First-principles data

SrMnF6 (space group P312)
functional: SCAN
remark: another spin order may be lower
total magnetic moment per formula unit: 3.00 μB